Computed values

With r2SCAN+U+rVV10, we obtain for monoclinic Na3MoBr7 [Cm, No. 8] a splitting between the top valence band and the next same-spin band of 0.01 eV.

With r2SCAN+rVV10, we obtain for monoclinic RbKHgCl4 [P21/m, No. 11] a DOS effective mass m_d* of the conduction band of 0.68 m₀, a N_c at room temperature of 1.4e+19 per cm³, an energy difference between the first and second conduction bands of 0.60 eV, a hole effective mass m_p* of 1.6 m₀, a m_h* (DOS) of 7.7 m₀ and a valence-band effective DOS at room temperature of 5.3e+20 per cm³.